Hg₃Zn₃SeTe₅ in #156 | r²SCAN | volume of the unit cell: 371.6 Å³ | number of atoms in the cell: 12
BaAg₂CrS₄ in #121 | r²SCAN | volume of the unit cell: 373.6 Å³ | number of atoms in the cell: 16
Cu5Ge in R32 | r²SCAN | volume of the unit cell (hexagonal axes, Z = 3): 216.2 Å³
Hf₅NbC₆ in #12 | r²SCAN | volume of the unit cell: 294.0 Å³ | number of atoms in the cell: 24 | volume per atom: 12.25 Å³